Formula & Symmetry & Case & Functional & Result \\
\hline
He & Fm-3m & at 4 GPa & r2SCAN+D3(BJ) & electron effective mass m* 0.85 mₑ \\
ZnTiAs$_2$O$_6$ & #8 & - & DFT-r2SCAN & E$_f$ -1.91 eV per atom \\